DFT results

Within r²SCAN, the point defect V_{Ca}⁰ in trigonal CaAs2O6 (P-31m) (at the Ca-rich extreme) is found to have an unrelaxed formation energy E_f of 13.11 eV and a total magnetic moment change ΔM of 2 μB.
The point defect V_{S}⁰ in orthorhombic Ta3S2 (Aem2) (Wyckoff position 8d at (0.17, 0.04, 0.88), in the S-rich limit) was studied in r²SCAN, where its unrelaxed formation energy E_f equals 3.65 eV and its total magnetic moment change ΔM equals 0.0 μB.
Within r²SCAN, a neutral Li vacancy in Li3Cu2O4 (C2/m) (site 4i at 0.36 0 0.63, Li-rich) (remark: Another defect let the crystal relax to a form that is 2 meV per atom lower, so the crystal may be unstable, though in a metal so small a gain may come from the sampling of k-points) is found to have an unrelaxed formation energy E_f of 3.59 eV.
A neutral Ni vacancy in Ni2B (I4/mcm) (Ni-rich) was studied in r²SCAN, where its unrelaxed formation energy E_f equals 1.77 eV and its total magnetic moment change ΔM equals 0.0 μB.
The point defect V_{S}⁰ in CuAu-type copper indium sulfide (at the S-rich extreme) was studied in r²SCAN, where its unrelaxed formation energy E_f equals 3.40 eV and its total magnetic moment change ΔM equals 0.0 μB.
The point defect V_{Fe}⁰ in D019 Fe3Ga (P6_3/mmc) (at the Fe-rich extreme) was studied in r²SCAN, where its unrelaxed formation energy E_f equals 1.54 eV.
The point defect V_{Rb}⁰ in monoclinic Rb2LuSi4O10F (P2_1/m) (Wyckoff position 2e at (0.08, 0.25, 0.08), Rb-rich limit) was studied in r²SCAN, where its unrelaxed formation energy E_f equals 5.99 eV and its total magnetic moment change ΔM equals 1 μB.
A neutral O vacancy in Pb15TiO17 (Pmm2) (site 2g at 0 0.19 0.78, O-rich) was studied in r2SCAN+rVV10, where its unrelaxed formation energy E_f equals 3.84 eV and its total magnetic moment change ΔM equals 0.0 μB.
Within r²SCAN, a neutral Mn vacancy in NbMnGe (P-62m) (Mn-rich) is found to have an unrelaxed formation energy E_f of 1.63 eV and a total magnetic moment change ΔM of 2.4 μB.
Within r²SCAN, the point defect V_{O}⁰ in hexagonal YInO3 (yttrium indium oxide) (P6_3cm) (Wyckoff position 4b at (1/3, 2/3, 0.24), in the O-rich limit) is found to have an unrelaxed formation energy E_f of 4.41 eV and a total magnetic moment change ΔM of 0.0 μB.
Within r²SCAN, the point defect V_{Ir}⁰ in orthorhombic IrS2 (iridium disulfide) (Pnma) (Wyckoff 4c, x = 0.3, y = 0.25, z = 0.06, iridium-rich) is found to have an unrelaxed formation energy E_f of 3.33 eV.
The point defect V_{Cu}⁰ in hexagonal Zr5CuSn3 (P6_3/mcm) (at the Cu-rich extreme) was studied in r²SCAN, where its unrelaxed formation energy E_f equals 0.61 eV and its total magnetic moment change ΔM equals 0.0 μB.
The point defect V_{Sn}⁰ in D019 Mn3Sn (at the Sn-rich extreme) was studied in r²SCAN (remark: ends as Mn on Sn's site beside a vacancy of Mn), where its unrelaxed formation energy E_f equals 2.81 eV and its total magnetic moment change ΔM equals 0.6 μB.
The point defect V_{Mg}⁰ in tetragonal Mg2CrRh5B2 (P4/mbm) (at the Mg-rich extreme) was studied in r²SCAN, where its unrelaxed formation energy E_f equals 3.24 eV and its total magnetic moment change ΔM equals 0.0 μB.
Within r²SCAN, the point defect V_{Mn}⁰ in Heusler Ru2MnGa (Fm-3m) (at the Mn-rich extreme) is found to have an unrelaxed formation energy E_f of 3.61 eV and a total magnetic moment change ΔM of 1.1 μB.
Within r²SCAN, the point defect V_{O}⁰ in cubic Ca6SnO8 (Fm-3m) (Wyckoff position 24e at (0.22, 0, 0), O-rich limit) is found to have an unrelaxed formation energy E_f of 5.89 eV and a total magnetic moment change ΔM of 0.0 μB.
The point defect V_{As}⁰ in monoclinic As2Se2S (C2/m) (Wyckoff position 4i (0.11, 0, 0.42), As-rich limit) was studied in r2SCAN+rVV10 (remark: ends as Se on As's site beside a vacancy of Se), where its unrelaxed formation energy E_f equals 2.65 eV and its total magnetic moment change ΔM equals 1 μB.
A neutral In vacancy in Ba3In(BO3)3 (R-3) (site 3b at 0 0 0.5, In-rich) was studied in r²SCAN, where its unrelaxed formation energy E_f equals 9.46 eV and its total magnetic moment change ΔM equals 3 μB.
Within r²SCAN, a neutral Cu vacancy in CuInO(PO4) (Pnma) (Cu-rich) is found to have an unrelaxed formation energy E_f of 4.58 eV and a total magnetic moment change ΔM of 1 μB.
The point defect V_{Sr}⁰ in orthorhombic Sr5(BO3)3F (Pnma) (Wyckoff position 8d at (0.03, 0.61, 0.25), in the Sr-rich limit) was studied in r²SCAN, where its unrelaxed formation energy E_f equals 10.53 eV.
The point defect V_{Se}⁰ in monoclinic GeSeS (P2_1/c) (at the Se-rich extreme) was studied in r2SCAN+rVV10, where its unrelaxed formation energy E_f equals 2.62 eV and its total magnetic moment change ΔM equals 0.0 μB.
Within r²SCAN, the point defect v_{Si}⁰ in orthorhombic V5Si (Cmmm) (at the Si-rich extreme) is found to have an unrelaxed formation energy E_f of 4.28 eV and a total magnetic moment change ΔM of 0.0 μB.
The point defect V_{Y}⁰ in trigonal yttrium oxyfluoride (at the Y-rich extreme) was studied in r²SCAN, where its unrelaxed formation energy E_f equals 16.14 eV and its total magnetic moment change ΔM equals 1 μB.
The point defect V_{Hf}⁰ in tetragonal HfGeTe (P4/nmm) (at the Hf-rich extreme) was studied in r²SCAN, where its unrelaxed formation energy E_f equals 3.92 eV.